First-principles data

When LiAgCl2 [#122] is calculated with DFT-PBEsol, the cell volume V (Z = 4) is 360.7 Å³ and the volume per atom is 22.55 Å³.

We ran DFT-HSE06 on YPt3B2 [#191] and found that its unit cell volume (Z = 1) is 83.80 Å³ and its volume per atom is 13.97 Å³.

When AuCNS [#186] is calculated with DFT (LDA), the conventional cell volume is 160.1 Å³, the number of formula units Z is 2 and the volume per atom is 20.01 Å³.

We ran HSE06+D3(BJ) on TaNbCS2 [C2/m] and found that its volume of the conventional unit cell (Z = 4) is 298.1 Å³ and its volume per atom is 14.91 Å³.

When AgGaO2 [Pna21] is calculated with DFT-r2SCAN, the unit cell volume is 219.2 Å³ and the number of atoms in the cell is 16.

When ScZrIn [#107] is calculated with DFT-PBEsol, the conventional cell volume (Z = 2) is 132.8 Å³.

We ran PET-OMAD-S (machine-learned potential) on Ti6GaSi [#187] and found that its cell volume (Z = 1) is 123.3 Å³.

We ran PET-OMAD-S (machine-learned potential) on Sc6Sn2SiTe3 [#12] and found that its unit cell volume is 571.7 Å³ and its number of formula units Z is 2.